With a learned potential, harmonic, on a structure that the potential relaxed and DFT didn't, we obtain for Cu1 Ge1 O7 Tb3 [P6₃] a MLIP ratio of the top to the bottom of the first phonon gap (1 if gapless) of 1.02, a zero-point energy from a machine-learned potential of 60.1 meV atom⁻¹ and a vibrational contribution to the entropy at T = 298 K (ML potential) of 266 J/(mol K).
With PET-OMAD-S (machine-learned potential), we obtain for rock-salt ScN (under an applied pressure of 6 GPa) an average linear thermal expansion coefficient at 300 K of 7.341 ppm/K, a Gruneisen gamma at 300 K of 1.736, a C_p at 300 K of 36.96 J/(mol K) and an entropy (298.15 K) of 27.86 J/(mol K). When ScN (Fm-3m) at ambient pressure is measured, the linear thermal expansion coefficient is 8.1 10⁻⁶/K (Debye-Scherrer X-ray diffraction), the heat capacity is 37.1 J/(mol K) (298.15 K) and the standard entropy is 7.1 cal/(mol K) (298 K).
Calculations on Ca2Pb7F18 [P42/mnm] with a learned potential, harmonic, at constant volume, on a structure that the potential relaxed and DFT didn't yield a harmonic heat capacity at 298 K by a learned potential of 626 J/(mol K).
Calculations on chalcopyrite LiAlTe₂ with PBEsol yield a softest optical mode frequency at q = 0 (negative if unstable) of 45.38 1/cm, an average linear thermal expansion coefficient at 300 K of 8.923 ppm/K, a Gruneisen gamma at 300 K of 0.624, a C_p at 300 K of 91.36 J/(mol K) and an entropy (298.15 K) of 142.48 J/(mol K).
Calculations on Ag1 Bi1 S2 [C2] with PET-MAD, harmonic, on a structure that the potential relaxed and DFT didn't yield a MLIP ratio of the top to the bottom of the first phonon gap (1 if gapless) of 1, a zero-point energy from a machine-learned potential of 24.3 meV atom⁻¹ and a vibrational contribution to the entropy at T = 298 K (ML potential) of 170.0 J/(mol K). Measurements on Ag1 Bi1 S2 (phase not stated) find a standard entropy of 166.3 J/(mol K) (298 K, EMF).
Calculations on ScZrGaN [P63mc] with PBEsol, quasi-harmonic to first order, at constant pressure yield a PBEsol specific heat at constant pressure at 300 K of 86.8 J/(mol K).
Calculations on Ba2AlTaO6 [Fm-3m] with a learned potential, harmonic, at constant volume, on a structure that the potential relaxed and DFT didn't yield a harmonic heat capacity at 298 K by a learned potential of 195 J/(mol K).
With PET-OMAD-S (machine-learned potential), we obtain for ordered In₀.₅Ga₀.₅N [R3̄m] a softest optical mode frequency at q = 0 (negative if unstable) of 129.5 1/cm, an average linear thermal expansion coefficient at 300 K of 13.38 ppm/K, a linear thermal expansion coefficient perpendicular to the c axis at 300 K of 17.27 ppm/K, a CTE ∥ c at 300 K of 5.604 ppm/K, a Gruneisen gamma at 300 K of 2.471 and a C_p at 300 K of 43.18 J/(mol K).
Calculations on Ca1 Li4 S2 Se1 [R3̄m] with a learned potential, harmonic, on a structure that the potential relaxed and DFT didn't yield a MLIP ratio of the top to the bottom of the first phonon gap (1 if gapless) of 1, a zero-point energy from a machine-learned potential of 49.2 meV atom⁻¹ and a vibrational contribution to the entropy at T = 298 K (ML potential) of 184.8 J/(mol K).
With PBEsol, harmonic, we obtain for Li1 P1 Sn1 [R3m] (element: Li) an edge ratio ν_high/ν_low of the lowest-frequency vibrational band gap calculated with PBEsol (1 if no gap opens) of 1.84, a phonon zero-point energy (ZPE) with the PBEsol functional of 35.0 meV atom⁻¹, a PBEsol vibrational entropy S_vib at 298 K of 102.9 J/(mol K), a harmonic C_v(298 K) from PBEsol of 68.7 J/(mol K) and an average Li vibrational frequency (PBEsol) of 230 1/cm.
With PBEsol, harmonic, we obtain for CsCuO [I4/mmm] an edge ratio ν_high/ν_low of the lowest-frequency vibrational band gap calculated with PBEsol (1 if no gap opens) of 1.06, a phonon zero-point energy (ZPE) with the PBEsol functional of 38.3 meV atom⁻¹, a PBEsol vibrational entropy S_vib at 298 K of 113.7 J/(mol K) and a harmonic C_v(298 K) from PBEsol of 66.0 J/(mol K).
With PBEsol, we obtain for ordered In₀.₅Ga₀.₂₅Al₀.₂₅As [P4̄2m] a softest optical mode frequency at q = 0 (negative if unstable) of 49.29 1/cm, an average linear thermal expansion coefficient at 300 K of 4.501 ppm/K, a Gruneisen gamma at 300 K of 0.555, a C_p at 300 K of 46.64 J/(mol K) and an entropy (298.15 K) of 70.24 J/(mol K).